Simulation summary

PBEsol+DMFT predicts that IrCoNi2Al4 [Fmmm] has a coefficient of the T-linear term in the electronic heat capacity of 11.528 mJ/(mol K²).